formula  symmetry  system  theory  remark  result  expt.
tetragonal Ni2PtPd  P4/mmm, tetragonal  -  MACE-MPA-0 (machine-learned potential)  without LO-TO splitting  ω_max(Γ) 222 cm^-1  -
orthorhombic La12Ni5Ga  Immm, orthorhombic  -  r²SCAN  -  NN Ni–Ni separation 2.69 Å; NN La–Ni separation 2.77 Å; NN La–Ga separation 3.47 Å  -
horváthite-(Y) (NaY(CO3)F2)  -  -  r²SCAN  -  ε∞ 2.45; ionic dielectric constant ε_ion 4.72; index of refraction (n) 1.56; refractive index anisotropy (Δn) 0.177; reflectivity below the band gap 0.048; αel 7.80 Å³ per formula unit  refractive index 1.622 (at 589 nm, greatest principal value)
monoclinic Pb3MnBr6Cl2  C2/m, monoclinic  -  r2SCAN+U+rVV10  -  effective mass of holes at 16° to the a-axis 1.2 m_e; hole mass along the b-axis 1.9 m_e; hole effective mass at 16° from the normal to the ab plane 5.6 m_e  -
tetragonal Cu2InAlS4  I-42m, tetragonal  Cu-on-In antisite defect  r2SCAN with HSE06 band edges  -  trap level Et − Ev (0/-) 0.24 eV; trap depth Ec − Et (0/-) 1.52 eV; trap level Et − Ev (-/2-) 1.50 eV; trap depth Ec − Et (-/2-) 0.26 eV  -
triclinic SrCuO2(O2)  P-1, triclinic  -  r²SCAN  -  3d-projected electron count per Cu site in the occupied bands 9.0; normalized first moment of the occupied Cu 3d projected density of states about the VBM -2.97 eV; 2p-projected electron count per O site in the occupied bands 4.6; normalized first moment of the occupied O 2p projected density of states about the VBM -3.06 eV  -
monoclinic ordered Sn0.5Ge0.5Te  P21/m, monoclinic  -  r2SCAN+rVV10  -  cell volume per atom 30.4 Å^3/atom  -
Sc7GaN8  I4/mmm  -  PBEsol  without LO-TO splitting  ω_max(Γ) 628 cm^-1  -
RbYTe2  P63/mmc  -  the RPA on formation and cohesion (on r2SCAN's orbitals)  -  random-phase-approximation (RPA) formation energy -1.655 eV atom⁻¹  -
hexagonal Ba3P  P63/mcm, hexagonal  -  r2SCAN+rVV10  -  a-axis plasma energy ħω_p 1.89 eV; Drude plasma frequency for E ∥ b 1.89 eV; plasma frequency along the c axis 0.91 eV; intraband plasma frequency maximised over crystal directions 1.89 eV  -
rhombohedral BaPo(BO3)2  R-3, rhombohedral  -  r²SCAN  -  in-plane (ab) hole effective mass 4.3 m_e; hole mass parallel to the c-axis 3.0 m_e  -
trigonal Na2BaMg(PO4)2  P-3, trigonal  at 300 K  r²SCAN  -  median free path of the heat carriers 4.2 nm; κ-weighted median phonon speed 2.6 km/s; median phonon lifetime (heat-carrying modes) 1.9 ps  -
Al2SbP  I-42d  holes  HSE06 + spin-orbit coupling  -  thermopower at 600 K for a doping level of 1e+18 cm⁻³ 614 μV/K; thermopower at 600 K for a doping level of 1e+19 cm⁻³ 419 μV/K; thermopower at 600 K for a doping level of 1e+20 cm⁻³ 240 μV/K; thermopower at 600 K for a doping level of 1e+21 cm⁻³ 102 μV/K  -
trigonal In3Al3P5N  P3m1, trigonal  -  PET-MAD-S 1.6 (machine-learned potential)  -  cell volume per atom 21.2 Å^3/atom  -
orthorhombic SiAs2  Pbam  Sn on As's site, site 4h at 0.1 0.61 0.5, in the growth that favours it most  r2SCAN+rVV10 with HSE06 band edges  -  ΔEf(q = +1) with the Fermi energy at the VBM 1.04 eV; ΔEf(q = 0) with the Fermi energy at the VBM 0.82 eV; ΔEf(q = -1) with the Fermi energy at the VBM 1.36 eV  -
monoclinic PbHf(AsO4)2  C2/m, monoclinic  -  r2SCAN shifted to the HSE06 gap  -  static refractive index n(0) 1.85; ε∞ 3.44; index of refraction at 589 nm 1.89; static electronic birefringence 0.074; Δn at 589 nm 0.077; Abbe number 38  -
monoclinic Y6GaAs2Se3  C2/m, monoclinic  -  r²SCAN  -  ρλ figure of merit along the worst transport axis 39.3 ×10⁻¹⁶ Ω m²  -
rhombohedral Y2Ga2Te  R-3m, rhombohedral  -  r²SCAN  -  mean net atomic charge of Y from Bader analysis 1.68 e; mean net atomic charge of Ga from Bader analysis -0.97 e; mean net atomic charge of Te from Bader analysis -1.42 e  -
monoclinic Sc5As2  C2/c, monoclinic  -  r²SCAN  -  T_MFA 121 K; Weiss temperature 120 K  -
cubic Mg6Si2N  Fm-3m, cubic  -  r²SCAN  -  NN Mg–N separation 2.09 Å; NN Mg–Si separation 2.99 Å  -
trigonal MnZn2As2  P-3m1, trigonal  -  r²SCAN  -  total magnetic moment per atom 0.00 μB/atom  -
monoclinic AgAuS  C2/c, monoclinic  -  rev-vdW-DF2  doubtful: the cells may differ in a second way, such as a distortion that only some of them made, so their differences needn't come from the stated change  relative energy vs. P21/m ordering 4.056 meV per atom  -
rhombohedral Ag2RuBr6  R-3, rhombohedral  -  r2SCAN+rVV10  -  calculated monolayer bandgap Eg 0.00 eV; calculated monolayer Eg (gapped spin channel) 2.04 eV  -
monoclinic Sc8GaSn2  C2/m, monoclinic  -  r²SCAN  -  NN Sc–Ga separation 2.73 Å; NN Sc–Sn separation 2.92 Å  -